1. KNaZn₂F₆ (No. 225): PW91 volume of the unit cell 541.3 Å³, number of formula units Z 4